Compound & Symmetry & Theory & Result \\
\hline
InAlSeS2 & Cmc21 & r2SCAN+rVV10 & elastic constant C$_{11}$ 105 GPa; elastic constant C$_{12}$ 18.9 GPa; elastic constant C$_{13}$ 31.0 GPa; elastic constant C$_{22}$ 37.7 GPa; elastic constant C$_{23}$ 13.5 GPa; elastic constant C$_{33}$ 124 GPa \\
MgZn$_{3}$O$_{4}$ & Cm, no. 8 & DFT-r2SCAN & elastic constant C$_{11}$ 199 GPa; elastic constant C$_{12}$ 111 GPa; elastic constant C$_{13}$ 112 GPa; elastic constant C$_{22}$ 210 GPa; elastic constant C$_{23}$ 119 GPa; elastic constant C$_{33}$ 199 GPa \\
Ba3In2Sn4 & C2/m & DFT-r2SCAN & elastic constant C$_{11}$ 48.3 GPa; elastic constant C$_{12}$ 34.8 GPa; elastic constant C$_{13}$ 16.5 GPa; elastic constant C$_{22}$ 74.7 GPa; elastic constant C$_{23}$ 15.4 GPa; elastic constant C$_{33}$ 69.9 GPa \\
AlP$_{3}$O$_{9}$ (aluminum metaphosphate) & Cc, no. 9 & DFT-r2SCAN & elastic constant C$_{44}$ 56.3 GPa; elastic constant C$_{55}$ 71.6 GPa; elastic constant C$_{66}$ 83.1 GPa; elastic constant C$_{15}$ -19.0 GPa; elastic constant C$_{25}$ -4.2 GPa; elastic constant C$_{35}$ 0.9 GPa \\
LiMnO$_{2}$ (lithium manganese(III) oxide) & Pmmn, no. 59 & r2SCAN+U & elastic constant C$_{11}$ 394 GPa; elastic constant C$_{12}$ 71.1 GPa; elastic constant C$_{13}$ 43.8 GPa; elastic constant C$_{22}$ 139 GPa; elastic constant C$_{23}$ 61.9 GPa; elastic constant C$_{33}$ 234 GPa \\
CaTi(BO$_{3}$)$_{2}$ & R$\bar{3}$, no. 148 & DFT-r2SCAN & elastic constant C$_{15}$ -16.8 GPa \\
Y2CrIr3 & R-3m & DFT-r2SCAN & elastic constant C$_{11}$ 311 GPa; elastic constant C$_{12}$ 113 GPa; elastic constant C$_{13}$ 110 GPa; elastic constant C$_{33}$ 277 GPa; elastic constant C$_{44}$ 44.6 GPa; elastic constant C$_{14}$ 5.3 GPa \\
Y$_{5}$Ir & C2/m, no. 12 & DFT-r2SCAN & elastic constant C$_{11}$ 90.3 GPa; elastic constant C$_{12}$ 31.5 GPa; elastic constant C$_{13}$ 19.4 GPa; elastic constant C$_{22}$ 115 GPa; elastic constant C$_{23}$ 34.4 GPa; elastic constant C$_{33}$ 74.4 GPa \\
Mo2Ni6Rh & C2/m & DFT-r2SCAN & elastic constant C$_{46}$ -6.7 GPa \\
H4 Li1 N2 Rb1 & Pnma & r2SCAN+rVV10 & elastic constant C$_{11}$ 34.1 GPa; elastic constant C$_{12}$ 12.5 GPa; elastic constant C$_{13}$ 22.2 GPa; elastic constant C$_{22}$ 57.4 GPa; elastic constant C$_{23}$ 15.2 GPa; elastic constant C$_{33}$ 34.4 GPa \\
BaCuMnTe$_{3}$ & Cmcm, no. 63 & r2SCAN+rVV10 & elastic constant C$_{11}$ 82.3 GPa; elastic constant C$_{12}$ 38.4 GPa; elastic constant C$_{13}$ 21.1 GPa; elastic constant C$_{22}$ 43.9 GPa; elastic constant C$_{23}$ 36.1 GPa; elastic constant C$_{33}$ 71.6 GPa \\
L12 Ag$_{3}$Au & - & DFT-r2SCAN & elastic constant C$_{11}$ 137 GPa; elastic constant C$_{12}$ 103 GPa; elastic constant C$_{44}$ 42.9 GPa \\